Calculations on monoclinic DySb₃Se₆ (P2₁/m) (gap: HSE06, wavelength: 400, period: 110, width: 33, height: 164) with Meep, on r2SCAN with the gap of HSE06 yield a wire-grid extinction ratio at 400 nm of 61.1 dB and a wire-grid transmittance at 400 nm of 58 %.